Computed values

* Hg4Mg8TeS7Se4 (P3m1): MACE-MPA-0 (machine-learned potential) unit cell volume 638.9 Å³, number of atoms in the cell 24
* Hg5 S1 Se3 Te1 (Imm2, orthorhombic): PBE cell volume (20 atoms) 621.0 Å³
* PdCu3Ag5 (Imm2): r2SCAN unit cell volume (Z = 2) 272.7 Å³
* Ge2 Si1 Sn1 (R3m, rhombohedral): PET-MAD-S 1.6 (machine-learned potential) unit cell volume (hexagonal axes) 600.2 Å³, number of formula units Z 6, volume per atom 25.01 Å³
* Ca1 Ni1 O4 Y1 (I4mm, tetragonal): r²SCAN+U unit cell volume 161.1 Å³, number of formula units Z 2, volume per atom 11.51 Å³
* Au2 O8 Sr5 (I4/mmm, tetragonal): SevenNet-l3i5+D3(BJ) (machine-learned potential) unit-cell volume 454.0 Å³, number of atoms in the cell 30
* Cu4Ti3O8 (R-3m): HSE06 unit cell volume (hexagonal axes, 45 atoms) 532.8 Å³
* Cu2 Ir1 O5 Sr2 (Cmce, orthorhombic): r2SCAN unit cell volume (160 atoms) 2066 Å³
* Mg6 S1 Se2 Te3 (Pm, monoclinic): PET-OMAD-S (machine-learned potential) unit cell volume 345.1 Å³, number of atoms in the cell 12
* Ag1 Ga1 S3 Zn1 (Cm, monoclinic): HSE06 cell volume V (12 atoms) 253.5 Å³
* Ga1 Mo3 Si5 (Fdd2, orthorhombic): r2SCAN volume of the unit cell 984.2 Å³, number of formula units Z 8
* Y5AuSb2 (Pnma): r²SCAN+rVV10 cell volume 878.1 Å³, number of atoms in the cell 32
* O6 Pb1 Si1 Ti2 (P4mm, tetragonal): MACE-MPA-0 (machine-learned potential) volume of the unit cell 142.9 Å³, number of formula units Z 1
* In1 Sb1 Se1 Te2 (R3m, rhombohedral): LDA unit-cell volume (hexagonal axes) 418.1 Å³, number of atoms in the cell 15
* N2 Se3 Tb4 (C2/m, monoclinic): PBE unit cell volume (18 atoms) 422.5 Å³
* TiVCr (Imma): MACE-MPA-0 (machine-learned potential) unit-cell volume (12 atoms) 172.6 Å³
* Hg1 S2 Zn1 (R3m, rhombohedral): PET-OMAD-S (machine-learned potential) unit-cell volume (hexagonal axes) 265.1 Å³, number of formula units Z 3, volume per atom 22.10 Å³
* tetragonal ZrO<sub>2</sub>: rigid-ion Morse (force field) (remark: doubtful: this method may have relaxed the cell to another structure than the given one) conventional cell volume 66.05 Å³, number of formula units Z 2
* Lu1 Mn2 O6 Sc1 (P-3m1, trigonal): PET-OMat-S (machine-learned potential) unit cell volume 119.2 Å³, number of formula units Z 1, volume per atom 11.92 Å³
* Fe3 Ni5 (R-3m, rhombohedral): PET-OMat-S (machine-learned potential) unit cell volume (hexagonal axes, Z = 3) 266.3 Å³
* LuZn3N3 (P63/mmc): r2SCAN conventional cell volume (Z = 2) 167.4 Å³
* Co2 K1 S2 (I4/mmm, tetragonal): HSEsol unit cell volume 186.0 Å³, number of formula units Z 2
* O6 Sc1 Ta1 Ti1 (P-31c, trigonal): PBEsol unit-cell volume 203.6 Å³, number of atoms in the cell 18
* Al3 As1 Ga1 P3 (Pm, monoclinic): r2SCAN cell volume 168.5 Å³, number of formula units Z 1
* N4 Sn1 Y2 Zn1 (Pm, monoclinic): PBEsol volume of the conventional unit cell 124.2 Å³, number of formula units Z 1
* Co1 Cu1 In2 Li4 (R3m, rhombohedral): MACE-MPA-0 (machine-learned potential) volume of the unit cell (hexagonal axes, 24 atoms) 373.6 Å³
* Ba5 Ir4 Na1 O18 (P1, triclinic): r2SCAN unit-cell volume (28 atoms) 406.6 Å³
* hcp Al (P63/mmc): MEAM (force field) unit cell volume (2 atoms) 33.31 Å³, volume per atom 16.66 Å³
* Os2 Si2 Y1 (I4/mmm, tetragonal): r2SCAN conventional cell volume 166.8 Å³, number of atoms in the cell 10
* Ca3MnNi8 (R3m): r2SCAN volume of the conventional unit cell (hexagonal axes) 514.8 Å³, number of formula units Z 3, volume per atom 14.30 Å³
* SrZrAs2O8 (C2/m): PBEsol volume of the conventional unit cell 359.2 Å³, number of atoms in the cell 24
* Al1 Mg6 Sr2 (C2/m, monoclinic): r2SCAN volume of the conventional unit cell (Z = 2) 500.0 Å³